Calculated properties

DFT-r2SCAN gives monoclinic Na2MgSiO4 [Pc, monoclinic] (at 600 K) an ω at 50% κph accumulation of 65 1/cm and an ω at 90% κph accumulation of 178 1/cm.
r²SCAN+rVV10 gives rhombohedral ordered Cd0.5Zn0.5Te0.5Se0.5 [R3m, rhombohedral] (at 300 K) a cutoff frequency for 50% of the phonon heat transport in 100 nm grains of 44 1/cm and a cutoff frequency for 90% of the phonon heat transport in 100 nm grains of 96 1/cm.